First-principles data

- Li6C3Cl2 (space group No. 14): HSE06 unit cell volume (22 atoms) 283.8 Å³
- BiCsO2 (space group No. 15): HSE06 cell volume V 405.0 Å³, number of atoms in the cell 16
- Al3Co2Li9 (space group No. 123): GGA-PBE volume of the conventional unit cell 230.9 Å³, number of formula units Z 1
- AgNdAs2 (space group No. 62): r²SCAN unit cell volume 350.6 Å³, number of formula units Z 4, volume per atom 21.91 Å³